According to r²SCAN, Sc₄Ir₅Ga [P4/mmm, #123] has an incompressibility of 191 GPa.
According to r²SCAN, YAgAu2Al2 [P-3m1] has a V_zz(Y) of -1.83 ×10²¹ V/m², an asymmetry parameter η of the Y EFG tensor of 0.00, an asymmetry parameter η of the Ag EFG tensor of 0.00, a V_zz(Al) of 2.14 ×10²¹ V/m² and an asymmetry parameter η of the Al EFG tensor of 0.00.
At the HSE level, Ta₂Co₃NiSi₄ [C222, #21] (remark: doubtful: the cell isn't fully relaxed) shows a volume per atom of 13 Å^3/atom.
At the r2SCAN+rVV10 level, Cs₆HgS₄ [P6₃mc, #186] shows a mean Bader charge on cesium atoms of 0.76 e, a mean Bader charge on mercury atoms of 0.43 e and a mean Bader charge on sulfur atoms of -1.24 e.
According to r²SCAN, Zr₅CN₄(10-13) surface [P6₃/mmc, #194] has a surface energy σ of 2.3 J/m2.
According to optB88-vdW, YScRuAg(110) surface [P4mm, #99] (7.0 Å slab) has a density of states within about 0.2 eV of the Fermi energy of 0.727 states/eV per atom.
According to GGA-PBEsol, CaTa₂Sb₂O₁₁ [Cm, #8] has a volume per atom of 15 Å^3/atom.
According to r²SCAN, YNiAl3 [Pnma] has a volume per atom of 17 Å^3/atom.
At the r²SCAN level, BaBiBO₄ [P2₁/m, #11] (600 K) shows a κ_ph ∥ a of 0.75 W/m-K, a κ_ph ∥ b of 1.9 W/m-K and a lattice part of the thermal conductivity along c of 1.3 W/m-K.
According to r2SCAN+U, Li3Fe(BO3)2 [P-1] has a spacing between the uppermost valence band and the next one of like spin of 0.00 eV.
According to HSE06+D3, AlS [P6₃/mmc, #194] (with the lattice vectors of GaS) has a nearest-neighbor distance averaged over all atoms of 2.311 Å and a ⟨d⟩ from the Al site to its 4 NNs of 2.377 Å.
At the HSE level, Si7C [Pm] shows a lowest optical phonon frequency at Γ (imaginary shown as negative) of 83.45 1/cm.
According to r²SCAN, Cs3LaNb2O8 [P-3m1] has a hull distance of 6 meV per atom, a cohesive energy of 5.79 eV per atom and a D_calc of 4.66 g/cm^3.
According to r²SCAN, Hf₆CoSn₂ [P-62m, #189] has a volume per atom of 21 Å^3/atom.
According to r²SCAN, Y₃Ge₂ [P4/mbm, #127] has an unscreened free-carrier plasma energy ħω_p of 2.40 eV, a minimum unscreened plasma energy over polarizations of 1.74 eV, a lowest volume plasmon energy E_p of 14.73 eV, a solar absorptance of an opaque sample of 53 %, a luminous transmittance T_lum for a 10 nm thin film of 27 % and a spectral width of the hyperbolic regime of 0.00 eV.
According to r²SCAN, Ga_Ge in CuInGeO₄ [Cc, #9] (site fraction 1/4) has a unit-cell edge length a of 6.620 Å, a cell parameter along the b axis of 10.08 Å, a cell length c of 6.235 Å, an average distance from the dopant site to its 4 nearest neighbors of 1.855 Å and a per-atom volume change ΔV/V_0 of -1.731 %.